{"formula": "ScInSb2", "sg": "Pm, #6", "xc": "r2SCAN+rVV10", "cell volume (Z = 20) [Å³]": 2369}
{"formula": "Au3NbSe3Te", "sg": "R3m", "xc": "DFT-LDA", "cell volume (hexagonal axes, Z = 3) [Å³]": 634.9}
{"formula": "4H-Cu", "sg": "P63/mmc", "xc": "DFT-LDA", "cell volume [Å³]": 43.29, "number of atoms in the cell": 4, "volume per atom [Å³]": 10.82}
{"formula": "primitive tetragonal LuRh4B4", "xc": "r²SCAN", "cell volume [Å³]": 206.1, "number of atoms in the cell": 18}
{"formula": "Ni2Ge", "sg": "P63/mmc, #194", "xc": "PET-MAD-S 1.6 (machine-learned potential)", "cell volume (Z = 2) [Å³]": 68.87}
{"formula": "Cs2PIBr6", "sg": "Fm-3m, #225", "xc": "r2SCAN+rVV10", "cell volume [Å³]": 1442, "number of atoms in the cell": 40}
{"formula": "AuI2", "sg": "C2/m, #12", "xc": "r2SCAN+rVV10", "cell volume (6 atoms) [Å³]": 208.0}
{"formula": "Cs2S", "sg": "P4/nmm", "xc": "r2SCAN+rVV10", "cell volume [Å³]": 241.0, "number of formula units Z": 2}
{"formula": "AcAlRuO6", "sg": "P-31c, #163", "xc": "r²SCAN", "cell volume [Å³]": 237.4, "number of formula units Z": 2, "volume per atom [Å³]": 13.19}
{"formula": "La5Ge3P", "sg": "P63/mcm", "xc": "r2SCAN+rVV10", "cell volume (Z = 2) [Å³]": 519.5}
{"formula": "ordered W0.75Mo0.25Te2", "sg": "P-6m2, #187", "xc": "rVV10", "cell volume [Å³]": 319.4, "number of atoms in the cell": 12}
{"formula": "In4GaSb5", "sg": "Cm", "xc": "PET-OMat-S (machine-learned potential)", "cell volume [Å³]": 703.6, "number of atoms in the cell": 20}